tetragonal Hf2VGe2 (P4/mbm)
functional: HSE06
conventional cell volume: 171.5 Å³
number of formula units Z: 2

SrIn (Cmcm)
functional: r²SCAN
conventional cell volume: 283.3 Å³
number of atoms in the cell: 8
volume per atom: 35.41 Å³

cubic MgYZn2 (Fm-3m)
functional: HISS
conventional cell volume (Z = 4): 319.0 Å³
volume per atom: 19.94 Å³

rhombohedral ScAlO3 (R-3)
functional: LDA
conventional cell volume (hexagonal axes): 293.5 Å³
number of atoms in the cell: 30
volume per atom: 9.784 Å³

cubic Fe3NiSi (P213)
functional: PBE
conventional cell volume (Z = 4): 227.0 Å³
volume per atom: 11.35 Å³

monoclinic Sn5C3Si2 (Cm)
functional: r²SCAN
conventional cell volume: 404.2 Å³
number of atoms in the cell: 20

orthorhombic BaZnF4 (Cmc21)
functional: r²SCAN
conventional cell volume: 355.7 Å³
number of formula units Z: 4

orthorhombic Zr4RhCu (Cmmm)
functional: MACE-MPA-0 (machine-learned potential)
conventional cell volume (Z = 2): 232.6 Å³
volume per atom: 19.39 Å³

anatase HfO2 (I41/amd)
functional: PBE
conventional cell volume (12 atoms): 167.7 Å³

orthorhombic NiCu2Al (Cmmm)
functional: SevenNet-l3i5 (machine-learned potential)
conventional cell volume: 97.87 Å³
number of formula units Z: 2

tetragonal V3WMn8Al2Si2 (P4/mmm)
functional: PBEsol
conventional cell volume (16 atoms): 184.8 Å³

NpBr4 (I41/amd)
functional: r²SCAN
conventional cell volume: 635.9 Å³
number of formula units Z: 4

tetragonal PbMg8Cd23Se32 (P-42m)
functional: HSEsol
conventional cell volume: 1776 Å³
number of atoms in the cell: 64

trigonal Zn2NI (P3m1)
functional: r2SCAN+D4
conventional cell volume: 78.41 Å³
number of atoms in the cell: 4

monoclinic LiVSe3 (Cm)
functional: r²SCAN
conventional cell volume: 257.9 Å³
number of atoms in the cell: 10
volume per atom: 25.79 Å³

monoclinic CoFeSeS3 (Pm)
functional: r²SCAN
conventional cell volume (Z = 1): 88.32 Å³

orthorhombic MgCd2Te3 (Cmc21)
functional: r²SCAN
conventional cell volume: 834.7 Å³
number of atoms in the cell: 24

trigonal MgCr9Te10 (P-3m1)
functional: r²SCAN
conventional cell volume (20 atoms): 479.8 Å³

tetragonal CaBe2Ge2 (P4/nmm)
functional: r²SCAN
conventional cell volume: 158.5 Å³
number of formula units Z: 2

LaSc5Al4 (P4/mmm)
functional: r²SCAN
conventional cell volume (10 atoms): 214.8 Å³
volume per atom: 21.48 Å³

WC-type NbN (P-6m2)
functional: LDA
conventional cell volume: 20.95 Å³
number of atoms in the cell: 2

V4Pd3 (P6/mmm)
functional: r²SCAN
conventional cell volume: 100.4 Å³
number of formula units Z: 1

tetragonal BaIn2Se4 (I422)
functional: r²SCAN
conventional cell volume: 446.5 Å³
number of atoms in the cell: 14

hexagonal SrBi (P63/mmc)
functional: r2SCAN+rVV10
conventional cell volume (4 atoms): 156.4 Å³

rhombohedral Cu3Mn3Te8 (R-3m)
functional: r²SCAN
conventional cell volume (hexagonal axes, 42 atoms): 1059 Å³

triclinic Sb2SeTe2 (P-1)
functional: r2SCAN+D3(BJ)
conventional cell volume: 463.0 Å³
number of formula units Z: 3
volume per atom: 30.87 Å³

monoclinic InAl2Sb3 (Cm)
functional: MACE-MPA-0 (machine-learned potential)
conventional cell volume (Z = 4): 763.5 Å³

hexagonal Pt2AsTe (P-6m2)
functional: SCAN
conventional cell volume (Z = 1): 77.08 Å³
volume per atom: 19.27 Å³

trigonal HfTe2 (P-3m1)
functional: optB88-vdW
conventional cell volume (Z = 1): 95.14 Å³

tetragonal SrHN (I4mm)
functional: r2SCAN+SOC
conventional cell volume: 85.89 Å³
number of formula units Z: 2

orthorhombic TiV2SiC4 (Pmm2)
functional: LDA
conventional cell volume (8 atoms): 89.07 Å³

zinc-blende BP (F-43m)
functional: HSE06+D3
conventional cell volume: 90.16 Å³
number of atoms in the cell: 8
volume per atom: 11.27 Å³